With DFT-r2SCAN, we obtain for Cs3Au3Tl (C2/m) an average Bader volume per Cs atom of 39.2 Å³, an average Bader volume per Au atom of 37.8 Å³ and an average Bader volume per Tl atom of 31.2 Å³.

With r2SCAN+SOC, we obtain for AlIn3Sb2As2 (Pmm2, No. 25) a formation energy per atom of -0.32 eV/atom.

With DFT-r2SCAN, we obtain for Zr2CaBaO6 (Imm2, No. 44) an average electron effective mass of 1.00 m_e.

With DFT-r2SCAN, we obtain for Zr3Ni3Sb4 (I-43d) (remark: without LO-TO splitting) a maximum zone-center phonon frequency (no LO-TO splitting) of 273 cm^-1.

Calculations on KTi(SO4)2·H2O (P21/m, No. 11) with r2SCAN+U yield a θCW of -2.2 K.

Calculations on MnLiK2P2 (Ibam, No. 72) with DFT-r2SCAN yield a net spin moment of 0.67 μB per atom.

With DFT-r2SCAN, we obtain for Ce3LaNa4S8 (R-3m, No. 166) a mn* parallel to the (001) plane of 10 m_e and a me* along c of 10 m_e.

Calculations on WSSe (P3m1, No. 156) (ordered P3m1 structure with 13% unlike-atom pairs) with HSE06+D3 yield a cell parameter a of 3.205 Å, a c-axis lattice parameter of 19.35 Å, a crystallographic density Dx of 8.534 g/cm^3 and a mean nearest-neighbour distance of 2.447 Å.

With WC, we obtain for RhPbRbF6 (F-43m, No. 216) an average electron effective mass of 0.69 m_e.

Calculations on CdAgRb2Br5 (Cmc21, No. 36) with r2SCAN+rVV10 yield a valence-band separation Ev1 − Ev2 of 0.03 eV.

With DFT-r2SCAN, we obtain for MgVO5As (P212121, No. 19) (remark: without LO-TO splitting) a maximum zone-center phonon frequency (no LO-TO splitting) of 907 cm^-1.

With r2SCAN+rVV10, we obtain for the bismuth–tellurium anti-site defect pair in Bi8Te9 (R-3m, No. 166) (charge: 0) an energy cost of swapping two nearby atoms of 0.13 eV.